We ran Vashishta (force field) on SiO2 (silicon dioxide) [#182] and found that its volume of the conventional unit cell (Z = 4) is 181.8 Å³.